First-principles data

Rb3MnH5 (I4/mcm) by r2SCAN+rVV10 -> unit cell volume (36 atoms) 729.7 Å³
ClF3 (Cmc2_1) by rVV10 -> unit cell volume (Z = 4) 235.5 Å³
MgCdZn6O8 (Pm) by AM05 -> unit cell volume (16 atoms) 199.6 Å³
NiAu5Ga2Bi2 (P3m1) by PBEsol -> unit cell volume 204.8 Å³, number of formula units Z 1, volume per atom 20.48 Å³